First-principles data

Task: estimate the BEEF-vdW result for TaRuCo2 (space group P4/mmm) (+2.4% uniaxial strain along [100]).
Answer: density of electronic states g(E) within roughly 0.2 eV on either side of the Fermi level 1.086 states/eV per atom, average band velocity magnitude at E$_{F}$ 3.055 10⁵ m/s, strain energy per atom 4.505 meV/atom and stress along the uniaxial loading direction (positive for tension) 4.707 GPa

Q: What does PBEsol give for VAu3 (space group P4/mmm) (on the lattice of NbAu3)?
A: The density of electronic states g(E) within roughly 0.2 eV on either side of the Fermi level is 0.915 states/eV per atom, the average band velocity magnitude at E$_{F}$ is 3.745 10⁵ m/s, the intraband plasma frequency ω$_{p}$ (isotropic average) is 5.366 eV, the ħω_p,ab is 5.871 eV, the intraband plasma energy for polarisation parallel to the c axis is 4.177 eV and the (ρλ)_avg over directions is 8.383 10⁻¹⁶ Ω m².

Task: estimate the PBEsol result for the (010) surface of Hf3Pt2PdZnIn2 (space group Amm2) (19.3 Å film).
Answer: density of electronic states g(E) within roughly 0.2 eV on either side of the Fermi level 0.565 states/eV per atom

Q: What does HSE06 give for MoPt$_{3}$ (space group I4/mmm)?
A: The density of electronic states g(E) within roughly 0.2 eV on either side of the Fermi level is 0.535 states/eV per atom and the average band velocity magnitude at E$_{F}$ is 5.891 10⁵ m/s.

Q: What does PBEsol give for ZrZn$_{2}$Ga (space group P4/mmm)?
A: The density of electronic states g(E) within roughly 0.2 eV on either side of the Fermi level is 0.310 states/eV per atom, the average band velocity magnitude at E$_{F}$ is 6.388 10⁵ m/s, the intraband plasma frequency ω$_{p}$ (isotropic average) is 4.894 eV, the ħω_p,ab is 5.079 eV, the intraband plasma energy for polarisation parallel to the c axis is 4.501 eV and the (ρλ)_avg over directions is 15.36 10⁻¹⁶ Ω m².

Task: estimate the LDA result for InNbS$_{3}$ (space group P2$_{1}$/m) (-0.5% biaxial strain in the (100) plane).
Answer: density of electronic states g(E) within roughly 0.2 eV on either side of the Fermi level 0.215 states/eV per atom

Task: estimate the HSE06 result for a (110) film of Ti3RhPt2 (about 8 Å thick ({110} on the underlying tetragonal axes), with Ni for the outermost Pt).
Answer: density of electronic states g(E) within roughly 0.2 eV on either side of the Fermi level 0.787 states/eV per atom

Q: What does LDA give for NbO$_{2}$ (niobium(IV) oxide) (space group I4$_{1}$/amd) (-1.5% biaxial strain in the (001) plane)?
A: The density of electronic states g(E) within roughly 0.2 eV on either side of the Fermi level is 0.226 states/eV per atom.

Q: What does PBEsol give for the (11$\bar{2}$0) In$_{2}$AuCoSb$_{2}$ surface (space group R$\bar{3}$m) (4.4 Å film)?
A: The density of electronic states g(E) within roughly 0.2 eV on either side of the Fermi level is 0.563 states/eV per atom.

Q: What does revTPSS give for Hf5AlC2 (space group P-6m2)?
A: The density of electronic states g(E) within roughly 0.2 eV on either side of the Fermi level is 0.383 states/eV per atom.

Q: What does r²SCAN+rVV10+SOC give for YCuMg$_{5}$ (space group P4/mmm)?
A: The density of electronic states g(E) within roughly 0.2 eV on either side of the Fermi level is 0.562 states/eV per atom.

Task: estimate the PBEsol result for Nb3B4 (space group Immm) (-0.8% biaxial strain in the (100) plane).
Answer: density of electronic states g(E) within roughly 0.2 eV on either side of the Fermi level 0.286 states/eV per atom, strain energy per atom 2.629 meV/atom and average in-plane normal stress (+ tensile, − compressive) -5.263 GPa

Task: estimate the BLYP result for Sc$_{3}$Zn$_{2}$Ga (space group P$\bar{3}$m1).
Answer: density of electronic states g(E) within roughly 0.2 eV on either side of the Fermi level 0.831 states/eV per atom

Task: estimate the HISS result for Ta$_{3}$Ru$_{4}$Zn (space group R$\bar{3}$m).
Answer: density of electronic states g(E) within roughly 0.2 eV on either side of the Fermi level 0.209 states/eV per atom

Task: estimate the AM05 result for WNiP (space group P$\bar{6}$2m) (remark: doubtful: the average over energy may be far from the value at the Fermi level itself, and can even change the other way).
Answer: density of electronic states g(E) within roughly 0.2 eV on either side of the Fermi level 0.683 states/eV per atom

Q: What does WC give for ZrIrNiSi$_{2}$ (space group I$\bar{4}$m2)?
A: The density of electronic states g(E) within roughly 0.2 eV on either side of the Fermi level is 0.551 states/eV per atom.

Task: estimate the WC result for CoCuAl$_{2}$ (space group Cmme).
Answer: density of electronic states g(E) within roughly 0.2 eV on either side of the Fermi level 0.115 states/eV per atom

Q: What does MS-B86bl give for Hf$_{3}$Ga (space group Pm$\bar{3}$n)?
A: The density of electronic states g(E) within roughly 0.2 eV on either side of the Fermi level is 0.841 states/eV per atom.

Q: What does r2SCAN give for Nb$_{3}$W$_{3}$AlSn (space group R3)?
A: The density of electronic states g(E) within roughly 0.2 eV on either side of the Fermi level is 0.481 states/eV per atom.

Q: What does LDA give for RhPt$_{4}$Al$_{5}$ (space group P4/mmm) (on the lattice of RhNi4Al5)?
A: The density of electronic states g(E) within roughly 0.2 eV on either side of the Fermi level is 0.373 states/eV per atom.

Q: What does LDA give for Au2AgSn (space group Pm)?
A: The density of electronic states g(E) within roughly 0.2 eV on either side of the Fermi level is 0.323 states/eV per atom and the average band velocity magnitude at E$_{F}$ is 8.964 10⁵ m/s.

Task: estimate the optPBE-vdW result for Mg$_{3}$RhCd$_{2}$ (space group P4/mmm) (on the lattice of Mg3RhAg2).
Answer: density of electronic states g(E) within roughly 0.2 eV on either side of the Fermi level 0.318 states/eV per atom

Task: estimate the HSE06 result for AuSnBi (space group F$\bar{4}$3m) (remark: doubtful).
Answer: density of electronic states g(E) within roughly 0.2 eV on either side of the Fermi level 0.304 states/eV per atom

Q: What does HSE06 give for Zr2SnB (space group R-3m)?
A: The density of electronic states g(E) within roughly 0.2 eV on either side of the Fermi level is 0.228 states/eV per atom.